[HSE] B0.067Bi1.933Te3 [R-3m], random mixed crystal (remark: The cell didn't keep the structure that is given, since its atoms moved up to 1.2 Å from their sites, so its values are those of a distorted form): energy gap Eg from the VBM to the CB valley at k ≈ (0.13, 0, 1.33) = 1.33 eV, energy gap Eg from the VBM to the CB valley at k ≈ (0, 0.09, 0.27) = 1.49 eV